| Compound | Space group | Functional | Magnetic moment [μB per formula unit] |
|---|---|---|---|
| orthorhombic NbAlCl₈ | Cmcm, #63 | r2SCAN+rVV10 | 0.00 |
| tetragonal Fe₂GdGe₂ | I4/mmm, #139 | PBEsol | 6.46 |
| monoclinic V₂NiTe₆ | C2/m, #12 | r2SCAN+rVV10 | 0.00 |
| cubic Pb₂Ni₂₁C₆ | Fm3̄m, #225 | PBE | 0.00 |